{"compound": "rhombohedral Sc₂GeTe", "space_group": "R3̄m", "method": "PBEsol", "cell volume V (hexagonal axes, 12 atoms) [Å³]": 269.2, "volume per atom [Å³]": 22.43}
{"compound": "orthorhombic NdFe₅P₃", "space_group": "Cmcm", "method": "PBE", "unit cell volume [Å³]": 482.4, "number of atoms in the cell": 36}